DFT results

Au5GaZn (space group #63); r2SCAN; Au 5d PDOS at EF (states/eV/Au atom) 0.079; Zn 3d PDOS at EF (states/eV/Zn atom) 0.005; Ga 4s PDOS at EF (states/eV/Ga atom) 0.10; Ga 4p PDOS at EF (states/eV/Ga atom) 0.47
C6H5IO (space group #19); HSE06; computed band gap 4.48 eV
Ni6PdY12 (space group #204); r2SCAN; mean net atomic charge of Y from Bader analysis 1.23 e; mean net atomic charge of Ni from Bader analysis -1.82 e; mean net atomic charge of Pd from Bader analysis -2.50 e
AsBa2MgP (space group #36), conduction electrons; HSE06+SOC; maximum power factor divided by relaxation time at 300 K with a Seebeck coefficient magnitude of at least 100 μV/K 3.6 ×10¹⁰ W/(m K² s); maximum power factor divided by relaxation time at 600 K with a Seebeck coefficient magnitude of at least 100 μV/K 11 ×10¹⁰ W/(m K² s); maximum power factor divided by relaxation time at 900 K with a Seebeck coefficient magnitude of at least 100 μV/K 26 ×10¹⁰ W/(m K² s)
InN3SiZn (space group #9); PET-OMAD-S (machine-learned potential) (remark: without LO-TO splitting); ω_max(Γ) 855 1/cm
amorphous Al–Mg–O (28.6 at.% Al, 14.3 at.% Mg and 57.1 at.% O), carbon replacing oxygen, avg. over sites; HSE06 (remark: this method failed its lab check; a learned potential made the glass); effective Hubbard U in charge state +1 0.44 eV; effective Hubbard U in charge state 0 0.15 eV; effective Hubbard U in charge state -1 0.80 eV
AlKNa2O3 (space group #62); r2SCAN+SOC; energy separation of the spin-split valence bands 0.00 meV; spin-splitting coefficient αVB 0.00 eV Å; conduction band spin-splitting energy 0.00 meV; conduction-band spin-splitting constant α 0.00 eV Å
Ga2MgN4Sn (space group #31); G₀W₀@r2SCAN (with r2SCAN's spin-orbit coupling added); computed direct QP gap (G₀W₀+SOC) 2.83 eV; computed minimum direct gap minus fundamental gap from G0W0 with spin-orbit coupling 0.00 eV